Calculated properties

- Sc₆Sn₂Si in #189: r2SCAN per-atom electron population of the occupied Si(3p) states 3.5, band center ε_3p − EF of occupied Si states -2.68 eV
- Ti–HfO₂ interface: r2SCAN (remark: a learned potential made the glass) work function of the metal surface exposed by separating the interface 3.600 eV, work of adhesion Wad for rigid separation 4.188 J m-2
- CoSi contact on Ga₂AsSb(110): r2SCAN γ_int 1.58 J m-2
- Ba3MnTa2O9 in P-3m1: r2SCAN cell volume per atom 14.0 Å3/atom